Computed values

Cu2Al5 (I4/mmm), -1.5% biaxial strain in the (100) plane
functional: WC
density of states within about 0.2 eV of the Fermi level: 0.359 states/eV per atom

half-Heusler LiCdAs (F-43m, No. 216)
functional: r²SCAN
formation energy: -0.6 eV/atom

orthorhombic Ta3Ni2Ga (Cmcm, No. 63)
functional: r²SCAN
density: 13.72 g/cm³
energy above competing phases: 52 meV/atom
cohesive energy: 6.28 eV/atom
states at Fermi level: 0.61 per eV per atom

monoclinic SnZnS2 (Cm, No. 8), 2D sheet, 1 layer
functional: HSE06+D3
cleavage energy: 0.3 J/m2

tetragonal Sr4PbCl10 (I4/m, No. 87)
functional: r²SCAN+rVV10
nearest neighbours (Pb–Cl): 3.01 Å
nearest neighbours (Sr–Cl): 3.01 Å

orthorhombic IrPd2Ga2 (Cmmm, No. 65)
functional: r²SCAN
computed band gap with spin-orbit coupling: 0.00 eV

HfVW2 (F-43m)
functional: PET-OMAD-S (machine-learned potential)
formation energy: 0.1 eV/atom

rhombohedral Na2ScAgF6 (R3, No. 146), neutral missing sodium atom (v_Na) (site 2 of 2), 30-atom cell
functional: HSE06
computed widest gap near the Fermi level: 4.270 eV
computed gap between filled and empty levels: 0.690 eV
net spin moment of the cell: 1 μB
largest spin moment on one atom: 0.691 μB